Calculated properties

Q: What does r²SCAN give for CoCaN$_3$ (C2/m, #12) (remark: With all its spins parallel, the crystal lies 86 meV per spin above this order in r2SCAN, which is far less than in the model. So its spins don't follow the model, and none of these values can be relied on)?
A: The mean-field ordering temperature is 978 K, the Curie–Weiss temperature is -1080 K, the energy width of the spin-wave spectrum is 289 meV, the largest spin-wave velocity is 110 km s⁻¹ and the lowest magnon velocity is 6.0 km s⁻¹.

Task: estimate the r²SCAN with HSE06 band edges result for selenium on the sulfur site in Mg$_6$SeS$_5$ (C2/m, #12) (Wyckoff position 4g (0, 0.33, 0), chemical potential limit giving the lowest defect formation energy).
Answer: defect formation energy ΔH$_D$,q (q = +2, E$_F$ = E$_V$) 0.43 eV, defect formation energy ΔH$_D$,q (q = +1, E$_F$ = E$_V$) -0.20 eV and defect formation energy ΔH$_D$,q (q = 0, E$_F$ = E$_V$) 0.03 eV